DFT results

C2Ta3 (No. 167) by r2SCAN+SOC -> volume of the unit cell (hexagonal axes) 383.1 Å³, number of atoms in the cell 30
Lu4RuIr (P4/mmm) by r²SCAN -> volume of the unit cell (6 atoms) 138.8 Å³
CdHgTe2 (No. 31) by Stillinger-Weber (force field) -> volume of the unit cell 270.7 Å³, number of atoms in the cell 8
AsO4Sb (No. 11) by r2SCAN+rVV10 -> volume of the unit cell 175.2 Å³, number of formula units Z 2